| Compound | Symmetry | Method | Bulk modulus K [GPa] |
|---|---|---|---|
| Sc3Pt2Ga4 | C2/m, no. 12 | DFT (r2SCAN) | 122 |
| NbCoSi | F-43m | DFT (r2SCAN) | 208 |
| Ca12MnV7O32 | P1, no. 1 | DFT (r2SCAN) | 100 |
| C18H48Ge4Si | R3, no. 146 | r²SCAN+rVV10 | 10 |